Calculations on tetratin triphosphide (R3̄m) with derived from Eliashberg theory (on r2SCAN's linear response, with PBEsol's spin-orbit correction) yield a depairing current density without defects of 4 MA/cm².